First-principles data

Compound & Symmetry & Method & Energy relative to the P2 order [meV/atom] \\
\hline
HfGe3O8 & Cc & DFT-HSE06 & 7.057 \\